{"formula": "Rb4CuGe2O7", "sg": "P-1, No. 2", "xc": "r2SCAN+U", "energy above hull [meV/atom]": 17, "density [g/cm³]": 4.00}
{"formula": "CaMn2ZrO6", "sg": "R3, No. 146", "xc": "r2SCAN+U", "energy above hull [meV/atom]": 74, "density [g/cm³]": 4.82}
{"formula": "Sr5In2As6", "sg": "Pbam, No. 55", "xc": "r2SCAN+rVV10", "energy above hull [meV/atom]": 0.0, "cohesive energy [eV/atom]": 3.72, "density [g/cm³]": 5.05}
{"formula": "Ag2MgNpS4", "sg": "P2/m, No. 10", "xc": "r²SCAN", "energy above hull [meV/atom]": 43, "cohesive energy [eV/atom]": 4.08, "density [g/cm³]": 6.18, "formation energy with spin-orbit coupling [eV/atom]": -1.124}
{"formula": "La2ScGaO6", "sg": "P21/c, No. 14", "xc": "r²SCAN", "energy above hull [meV/atom]": 9, "cohesive energy [eV/atom]": 6.57, "density [g/cm³]": 6.46}
{"formula": "MnPo2O6", "sg": "P21/c", "xc": "r2SCAN+U", "energy above hull [meV/atom]": 29, "density [g/cm³]": 7.53, "formation energy with spin-orbit coupling [eV/atom]": -1.244}
{"formula": "Eu2BrClF2", "sg": "P4mm, No. 99", "xc": "r²SCAN", "energy above hull [meV/atom]": 6, "cohesive energy [eV/atom]": 4.84, "density [g/cm³]": 6.16}
{"formula": "LiPb2RhO6", "sg": "P21/c", "xc": "r²SCAN", "energy above hull [meV/atom]": 28, "cohesive energy [eV/atom]": 4.17, "density [g/cm³]": 8.80, "formation energy with spin-orbit coupling [eV/atom]": -1.151}
{"formula": "Cu2PuO6", "sg": "P-1", "xc": "r2SCAN+U+rVV10", "energy above hull [meV/atom]": 170, "density [g/cm³]": 7.35, "formation energy with spin-orbit coupling [eV/atom]": -1.461}
{"formula": "Cs2MnBr4Cl2", "sg": "I4/mmm, No. 139", "xc": "r2SCAN+U+rVV10", "energy above hull [meV/atom]": 46, "density [g/cm³]": 4.18}
{"formula": "Cs2IF", "sg": "P4/nmm, No. 129", "xc": "r2SCAN+rVV10", "energy above hull [meV/atom]": 13, "cohesive energy [eV/atom]": 3.32, "density [g/cm³]": 4.22, "formation energy with spin-orbit coupling [eV/atom]": -2.342}
{"formula": "MnSnF4", "sg": "I41md, No. 109", "xc": "r2SCAN+U", "energy above hull [meV/atom]": 104, "density [g/cm³]": 4.35, "formation energy with spin-orbit coupling [eV/atom]": -2.576}
{"formula": "C13H14Cl2N2Pb", "sg": "P21/m, No. 11", "xc": "r2SCAN+rVV10", "energy above hull [meV/atom]": 153, "cohesive energy [eV/atom]": 4.80, "density [g/cm³]": 2.30, "formation energy with spin-orbit coupling [eV/atom]": -0.162}
{"formula": "K2Ni(C4O2S2)2·2H2O", "sg": "P21/c, No. 14", "xc": "r2SCAN+rVV10", "energy above hull [meV/atom]": 288, "cohesive energy [eV/atom]": 4.90, "density [g/cm³]": 2.13}
{"formula": "boron oxyfluoride (BOF)", "sg": "Cm, No. 8", "xc": "r2SCAN+rVV10", "energy above hull [meV/atom]": 81, "cohesive energy [eV/atom]": 6.06, "density [g/cm³]": 2.31}
{"formula": "RbAuO2", "sg": "Cmcm, No. 63", "xc": "r²SCAN", "energy above hull [meV/atom]": 0.0, "cohesive energy [eV/atom]": 3.35, "density [g/cm³]": 6.03, "formation energy with spin-orbit coupling [eV/atom]": -0.915, "experimental value": "density 6.2 g/cm³ (KCuO2 type, X-ray diffraction)"}
{"formula": "RbBiVI6", "sg": "P312, No. 149", "xc": "r2SCAN+U+rVV10", "energy above hull [meV/atom]": 48, "density [g/cm³]": 4.64, "formation energy with spin-orbit coupling [eV/atom]": -0.786}
{"formula": "FrAlPo2", "sg": "C2/c", "xc": "r2SCAN+rVV10", "energy above hull [meV/atom]": 0.0, "density [g/cm³]": 6.42, "formation energy with spin-orbit coupling [eV/atom]": -0.645}
{"formula": "K2PbCoCl6", "sg": "P-1, No. 2", "xc": "r2SCAN+U+rVV10", "energy above hull [meV/atom]": 47, "density [g/cm³]": 3.41, "formation energy with spin-orbit coupling [eV/atom]": -1.571}
{"formula": "BiCrTiO6", "sg": "P42nm", "xc": "r2SCAN+U", "energy above hull [meV/atom]": 96, "density [g/cm³]": 6.58, "formation energy with spin-orbit coupling [eV/atom]": -2.084}
{"formula": "K3Ca2US6", "sg": "C2/m, No. 12", "xc": "r2SCAN+rVV10", "energy above hull [meV/atom]": 0.0, "cohesive energy [eV/atom]": 4.59, "density [g/cm³]": 3.36, "formation energy with spin-orbit coupling [eV/atom]": -1.958}
{"formula": "C4H3O2N2I", "sg": "P21, No. 4", "xc": "r2SCAN+rVV10", "energy above hull [meV/atom]": 164, "cohesive energy [eV/atom]": 4.92, "density [g/cm³]": 2.66, "formation energy with spin-orbit coupling [eV/atom]": -0.373}
{"formula": "MgNiF6", "sg": "R-3", "xc": "r2SCAN+U", "energy above hull [meV/atom]": 0.0, "density [g/cm³]": 3.73}
{"formula": "C7H3AsF8N4S3", "sg": "P-1, No. 2", "xc": "r2SCAN+rVV10", "energy above hull [meV/atom]": 275, "cohesive energy [eV/atom]": 4.50, "density [g/cm³]": 2.35}
{"formula": "CsMnP6O18", "sg": "P-1", "xc": "r2SCAN+U", "energy above hull [meV/atom]": 62, "density [g/cm³]": 2.68}
{"formula": "C16H36N4NiO4P2S4", "sg": "P-1", "xc": "r2SCAN+rVV10", "energy above hull [meV/atom]": 133, "cohesive energy [eV/atom]": 4.24, "density [g/cm³]": 1.51}
{"formula": "C15H14F2O3S", "sg": "P-1", "xc": "r2SCAN+rVV10", "energy above hull [meV/atom]": 230, "cohesive energy [eV/atom]": 4.93, "density [g/cm³]": 1.62}
{"formula": "Hg3H2As2O8", "sg": "C2/c", "xc": "r2SCAN+rVV10", "energy above hull [meV/atom]": 4, "cohesive energy [eV/atom]": 3.41, "density [g/cm³]": 7.35, "formation energy with spin-orbit coupling [eV/atom]": -1.014}
{"formula": "lithium hexathiohypodiphosphate (Li4P2S6)", "sg": "P-3m1, No. 164", "xc": "r²SCAN", "energy above hull [meV/atom]": 0.0, "cohesive energy [eV/atom]": 3.59, "density [g/cm³]": 2.21}
{"formula": "Ba3In2Sb4", "sg": "Pnnm, No. 58", "xc": "r2SCAN+rVV10", "energy above hull [meV/atom]": 11, "cohesive energy [eV/atom]": 3.51, "density [g/cm³]": 5.52, "formation energy with spin-orbit coupling [eV/atom]": -0.937}
{"formula": "C13H9ClN4OS", "sg": "P-1, No. 2", "xc": "r2SCAN+rVV10", "energy above hull [meV/atom]": 325, "cohesive energy [eV/atom]": 5.09, "density [g/cm³]": 1.66}
{"formula": "digallium tritelluride (Ga2Te3)", "sg": "Imm2, No. 44", "xc": "r2SCAN+rVV10", "energy above hull [meV/atom]": 11, "cohesive energy [eV/atom]": 3.09, "density [g/cm³]": 5.54, "formation energy with spin-orbit coupling [eV/atom]": -0.364, "experimental value": "Ga2Te3 (F-43m): cohesive energy 3.04 eV per atom (heats of formation), formation enthalpy -199 kJ/mol (298 K, calorimetry); Ga2Te3 (cubic, F-43m): density 5.57 g/cm³ (298 K)"}